Simulation summary

According to GGA-PBEsol, Au2CdI4 (space group I-42m) has an energy of formation of -0.3 eV/atom.

According to r²SCAN, a random alloy of ZrFeSi0.75P0.25 (space group Pnma) has an energy of formation of -0.8 eV/atom.

According to r²SCAN+rVV10, HPbSe (space group P21/c) has an energy of formation of -0.4 eV/atom.

At the r²SCAN level, CoNbPdRh (space group Pmmm) shows an energy of formation of -0.3 eV/atom.

According to r²SCAN, BaKMo6Se6 (space group P-6) has an energy of formation of -0.9 eV/atom.

At the r²SCAN level, BaO10Si3Y2 (space group P21/m) shows an energy of formation of -3.4 eV/atom.

At the r²SCAN+U level, NiO8P2SrZn (space group P-1) shows an energy of formation of -2.5 eV/atom.

According to TM, Mg3Se2Te3Zn2 (space group R3m) (remark: doubtful: it includes the strain energy of another functional's geometry) has an energy of formation of -0.7 eV/atom.

According to r²SCAN+rVV10, Zn4N2ClF (space group I-42m) has an energy of formation of -0.8 eV/atom.

According to SG4, carbon diselenide (CSe2) (space group Pa-3) (remark: doubtful: it includes the strain energy of another functional's geometry) has an energy of formation of 0.8 eV/atom.

At the r²SCAN level, La6PdRh4 (space group I-42m) shows an energy of formation of -0.7 eV/atom.

According to GGA-PBEsol, Al2C2Nb3Zr (space group P3m1) has an energy of formation of -0.6 eV/atom.

According to GGA-PBEsol, C4MoSiW2 (space group P3m1) (P3m1 order with 30% unlike pairs) has an energy of formation of 0.4 eV/atom.

According to r²SCAN, FO3PmSe (space group P21/m) has an energy of formation of -2.5 eV/atom.

According to r²SCAN, Al2H9Rb3 (space group P63/mmc) has an energy of formation of -0.3 eV/atom.

At the r²SCAN+rVV10 level, vanadium dioxyfluoride (VO2F) (space group Pbcm) shows an energy of formation of -2.6 eV/atom.

At the r²SCAN+rVV10 level, C17H16N2 (space group P-1) shows an energy of formation of 0.0 eV/atom.

According to r²SCAN, GaGeSr (space group P63/mmc) has an energy of formation of -0.6 eV/atom.

According to LDA, Al2La6O (space group Fm-3m) (remark: doubtful: it includes the strain energy of another functional's geometry) has an energy of formation of -0.8 eV/atom.

At the r²SCAN level, MnP3 (space group Pnma) shows an energy of formation of -0.3 eV/atom. When MnP3 (phase not stated) is measured, the formation enthalpy is -41.6 kcal/mol (298 K).

At the SCAN+rVV10 level, AlC3NSi3 (space group Pm) shows an energy of formation of -0.6 eV/atom.

At the r²SCAN level, Ga5Mg3Zn6 (space group Pmmn) shows an energy of formation of -0.1 eV/atom.

According to revTPSS, γ-InSe (space group R3m) (remark: it relaxed far from the starting structure) has an energy of formation of -0.5 eV/atom. As measured, it has a formation enthalpy of -118 kJ/mol (rhombohedral, 298 K).

At the r²SCAN level, Al3Au6Y2 (space group R-3c) shows an energy of formation of -0.7 eV/atom.

According to GGA-PBEsol, Au2BGaS4 (space group I-4) has an energy of formation of -0.3 eV/atom.

At the vdW-DF-cx level, Ca4LaN3 (space group R-3m) shows an energy of formation of -1.0 eV/atom.

According to LDA, CN3TaW3 (space group Pmm2) has an energy of formation of -0.8 eV/atom.

According to LAK, HfTe4 (space group P4/mcc) has an energy of formation of -0.5 eV/atom.

According to r²SCAN, AlAu4Mg2Y (space group R-3m) has an energy of formation of -0.6 eV/atom.

At the GGA-PBEsol level, CaPdCl5 (space group C2/c) shows an energy of formation of -1.3 eV/atom.

At the r²SCAN level, B4CeRh4 (space group P42/nmc) shows an energy of formation of -0.6 eV/atom.

According to r²SCAN+rVV10, O8P2W (space group P-3m1) has an energy of formation of -2.2 eV/atom.